DFT results

[r²SCAN] tetragonal bismuth oxybromide [P4/nmm]: magnetic moment = 0.00 μB per formula unit